Rb3Ce2BiSe6 (C2/m) by HSE → calculated minimum direct band gap 3.54 eV
tetragonal zinc indium telluride (I-4), using the r2SCAN-rVV10 relaxed structure by CAM-B3LYP → calculated minimum direct band gap 4.03 eV [observed: smallest direct gap 1.87 eV (reflectivity)]
rhombohedral NaLa2PaS6 (R3) by HSE → calculated minimum direct band gap 3.35 eV, calculated band gap in the presence of spin-orbit coupling 3.22 eV, calculated direct band gap with SOC 3.24 eV
monoclinic Tl3Sr2PaSe6 (C2/m) by r²SCAN+rVV10 → calculated minimum direct band gap 1.48 eV, calculated band gap in the presence of spin-orbit coupling 1.29 eV
rhombohedral NaLiHg2Cl6 (R-3) by HSE → calculated minimum direct band gap 4.01 eV, calculated band gap in the presence of spin-orbit coupling 3.98 eV, calculated direct band gap with SOC 3.98 eV
monoclinic TlIn3S5 (C2/m) by HSE → calculated minimum direct band gap 2.65 eV, calculated band gap in the presence of spin-orbit coupling 2.52 eV, calculated direct band gap with SOC 2.62 eV
monoclinic C3H6N4O3 (C2/c) by HSE → calculated minimum direct band gap 5.88 eV, calculated band gap in the presence of spin-orbit coupling 5.88 eV
orthorhombic Ba3WO5Br2 (Cmcm) by HSE → calculated minimum direct band gap 5.17 eV, calculated band gap in the presence of spin-orbit coupling 5.15 eV, calculated direct band gap with SOC 5.15 eV
triclinic RbZnBP2O8 (P-1) by HSE → calculated minimum direct band gap 7.04 eV, calculated band gap in the presence of spin-orbit coupling 6.99 eV
orthorhombic indium(II) chloride (Pnna) by HSE → calculated minimum direct band gap 3.41 eV, calculated band gap in the presence of spin-orbit coupling 3.41 eV
monoclinic MgH4C4O6 (C2/c) by HSE → calculated minimum direct band gap 6.06 eV, calculated band gap in the presence of spin-orbit coupling 6.04 eV
triclinic Li3Ga(BO3)2 (P-1) by HSE → calculated minimum direct band gap 6.36 eV, calculated band gap in the presence of spin-orbit coupling 6.20 eV